{"formula": "rhombohedral La2Rh3Cu", "sg": "R-3m", "xc": "r2SCAN meta-GGA", "remark": "metallic, and in good metals electrons carry most of the heat", "bulk over shear modulus": 3.87, "longitudinal sound speed [km/s]": 4.20, "transverse sound speed [km/s]": 1.84, "mean sound speed [km/s]": 2.08, "Debye temperature [K]": 235, "minimum lattice thermal conductivity [W/(m K)]": 0.63}
{"formula": "monoclinic Au3GaAl2", "sg": "P21/m", "xc": "r2SCAN meta-GGA", "permittivity at 633 nm (ε1)": -4.2, "permittivity at 633 nm (ε2)": 27}
{"formula": "trigonal BaCaOsO6", "sg": "P312", "xc": "r2SCAN meta-GGA", "hole mass (in the ab plane) [m_e]": 4.2, "hole mass (along c) [m_e]": 4.6}
{"formula": "MgGa2VO6", "sg": "P1", "xc": "r2SCAN+U shifted to the HSE06 gap", "refractive index at 589 nm (at 45° from c)": 2.02, "refractive index at 589 nm (at 20° from b)": 2.08, "refractive index at 589 nm (at 26° from a)": 2.16}
{"formula": "Be3ZnSeTe3", "sg": "Pm", "case": "-2% biaxial strain in the (100) plane", "xc": "HSE06 hybrid DFT", "lattice constant a [Å]": 6.969, "lattice constant b [Å]": 3.906, "lattice constant c [Å]": 6.804, "density [g/cm³]": 5.255, "mean distance to the nearest neighbour [Å]": 2.360, "shortest distance from Se to its first shell of neighbours [Å]": 2.300}
{"formula": "Fe2Pt", "sg": "C2/m", "xc": "r2SCAN meta-GGA", "site moments (Pt) [μB]": 0.45}
{"formula": "orthorhombic Ba2SrS3", "sg": "Immm", "case": "mobile electrons", "xc": "r2SCAN+SOC", "Seebeck coefficient at 300 K (doping 1e+18 per cm³) [μV/K]": -500, "Seebeck coefficient at 300 K (doping 1e+19 per cm³) [μV/K]": -305, "Seebeck coefficient at 300 K (doping 1e+20 per cm³) [μV/K]": -130, "Seebeck coefficient at 300 K (doping 1e+21 per cm³) [μV/K]": -31}
{"formula": "Cs3Tl3PbCl8", "sg": "R-3m", "xc": "r2SCAN+rVV10", "energy above hull [meV/atom]": 57, "cohesive energy [eV/atom]": 3.20, "density [g/cm³]": 4.35, "formation energy with spin-orbit coupling [eV/atom]": -1.608}
{"formula": "monoclinic Ag2Rh2TiS6", "sg": "C2/m", "xc": "r2SCAN meta-GGA", "energy above hull [meV/atom]": 64, "cohesive energy [eV/atom]": 4.23, "density [g/cm³]": 5.33}
{"formula": "monoclinic Y3Al2InN6", "sg": "C2/m", "case": "on the lattice of Y3Sc2InN6", "xc": "r2SCAN+D3(BJ)-ATM", "lowest optical phonon at the zone centre (negative if imaginary) [cm⁻¹]": -314.1, "mean electronic relative permittivity": 7.719, "long-wavelength refractive index (mean over directions)": 2.778}
{"formula": "RbSbO2", "sg": "C2/c", "xc": "r2SCAN meta-GGA", "elastic constant (C44) [GPa]": 15.9, "elastic constant (C55) [GPa]": 35.7, "elastic constant (C66) [GPa]": 12.3, "elastic constant (C15) [GPa]": -5.4, "elastic constant (C25) [GPa]": 1.2, "elastic constant (C35) [GPa]": -13.1}
{"formula": "orthorhombic SrAuGa4", "sg": "Cmcm", "xc": "r2SCAN meta-GGA", "interband ε2 (0.5 eV)": 102, "interband ε2 (0.75 eV)": 70, "interband ε2 (1 eV)": 57, "interband ε2 (1.25 eV)": 50, "interband ε2 (1.5 eV)": 39, "interband ε2 (2 eV)": 26}
{"formula": "In2Ga2PSb3", "sg": "R-3m", "xc": "SevenNet-0 (machine-learned potential)", "elastic constant C44 [GPa]": 23.62, "Poisson's ratio (Hill average)": 0.354, "longitudinal speed of sound in a polycrystal [km/s]": 3.224, "transverse speed of sound in a polycrystal [km/s]": 1.532, "elastic Debye temperature [K]": 176.4}
{"formula": "cubic silver molybdate", "sg": "Fd-3m", "case": "holes", "xc": "r2SCAN+SOC", "highest power factor over relaxation time (300 K) [×10¹⁰ W/(m K² s)]": 12, "highest power factor over relaxation time (600 K) [×10¹⁰ W/(m K² s)]": 21, "highest power factor over relaxation time (900 K) [×10¹⁰ W/(m K² s)]": 22}
{"formula": "trigonal Zn3SiO2F6", "sg": "P-3m1", "xc": "rev-vdW-DF2", "volume [Å³ per atom]": 13}
{"formula": "cubic RhAsTe", "sg": "P213", "case": "on the lattice of RhAsSe", "xc": "DFT (PBEsol)", "remark": "doubtful", "static permittivity": 29}
{"formula": "sphalerite (zinc sulfide)", "case": "defect pair of a substitutional Cl impurity at the S site and a missing Zn atom (ClS–VZn)", "xc": "HSE06 hybrid DFT", "remark": "the host may rearrange around Cl_S–v_Zn(+1)", "binding energy (positive if they attract) (Cl_S(+1) + v_Zn(0) → Cl_S–v_Zn(+1)) [eV]": 0.82}
{"formula": "tetragonal ditantalum silicide", "sg": "I4/mcm", "case": "(110) surface, Ta-terminated, with 2 Si beneath", "xc": "r2SCAN meta-GGA", "work function [eV]": 4.0}
{"formula": "tetragonal AgBiSiSe4", "sg": "I-4", "xc": "PET-OMAD-S (machine-learned potential)", "lowest optical phonon at the zone centre (negative if imaginary) [cm⁻¹]": 31.65}
{"formula": "orthorhombic YNi6Al6", "sg": "Immm", "xc": "r2SCAN meta-GGA", "energy of formation [eV per atom]": -0.6}
{"formula": "Ir2PdGe", "sg": "Cmcm", "xc": "r2SCAN meta-GGA", "energy of formation [eV per atom]": -0.1}
{"formula": "CaFeOS", "sg": "P63mc", "xc": "r2SCAN meta-GGA", "bulk over shear modulus": 2.40, "longitudinal sound speed [km/s]": 5.85, "transverse sound speed [km/s]": 3.03, "mean sound speed [km/s]": 3.39, "Debye temperature [K]": 392, "minimum lattice thermal conductivity [W/(m K)]": 1.0}
{"formula": "NaBa4Sb3O12", "sg": "Im-3m", "case": "at 300 K", "xc": "r2SCAN meta-GGA", "frequency below which heat is carried in 100 nm grains (50%) [cm-1]": 74, "frequency below which heat is carried in 100 nm grains (90%) [cm-1]": 266}
{"formula": "monoclinic La2Ir2In3", "sg": "C2/m", "xc": "r2SCAN meta-GGA", "mean Bader charge (La) [e]": 1.44, "mean Bader charge (Ir) [e]": -1.54, "mean Bader charge (In) [e]": 0.07}
{"formula": "trigonal Bi3SCl7", "sg": "P3m1", "xc": "r2SCAN+rVV10", "mean electron mass [electron masses]": 0.59}
{"formula": "Ruddlesden–Popper BaLa2In2O7", "case": "missing O atom (VO), site 8j at 0.31 0.31 0.29", "xc": "r2SCAN with HSE06 band edges", "remark": "further charges may be stable", "zero phonon line (hole capture at charge +1) [eV]": 2.79, "relaxation energy (hole capture at charge +1) [eV]": 0.82, "mean phonon energy (hole capture at charge +1) [meV]": 48, "lower bound on the Huang Rhys factor (hole capture at charge +1)": 17.1, "classical barrier to nonradiative capture (hole capture at charge +1) [eV]": 1.19, "emission peak if radiative (hole capture at charge +1) [eV]": 1.97}
{"formula": "ScTaSi2O8", "sg": "I-4m2", "xc": "r2SCAN meta-GGA", "shear modulus [GPa]": 117, "Young's modulus [GPa]": 301, "Poisson ratio": 0.29, "density [g/cm³]": 5.48, "hydrostatic bulk modulus [GPa]": 236, "universal anisotropy index": 0.78}
{"formula": "tetragonal Cd4Te2SeS", "sg": "I-42m", "xc": "r2SCAN+rVV10 and r2SCAN", "remark": "signs depend on the cell's orientation", "piezoelectric stress coefficient (e14) [C/m²]": 0.16, "piezoelectric stress coefficient (e36) [C/m²]": 0.16}
{"formula": "monoclinic Mo2TiSe3Te3", "sg": "Cm", "xc": "HSE06 hybrid DFT", "remark": "doubtful: it includes the strain energy of another functional's geometry", "energy of formation [eV per atom]": -0.6}
{"formula": "monoclinic Cs2Sc2ZrTe6", "sg": "C2/m", "xc": "r2SCAN+rVV10", "hole mass (along a) [m_e]": 0.24, "hole mass (along b) [m_e]": 0.26, "hole mass (normal to the ab plane) [m_e]": 13}
{"formula": "hexagonal LiBaP", "sg": "P-6m2", "xc": "PBEsol, with HSE06's band energies", "weighted electron mobility, the mobility times the density-of-states mass to the power 3/2 [cm²/(V s)]": 24, "electron mobility along c, where the crystal is tetragonal, trigonal or hexagonal [cm²/(V s)]": 220, "valley factor of the electrons": 1.4}
{"formula": "monoclinic YSc3S6", "sg": "P21/m", "case": "at 300 K", "xc": "r2SCAN meta-GGA", "frequency below which heat is carried (50%) [cm-1]": 68, "frequency below which heat is carried (90%) [cm-1]": 189}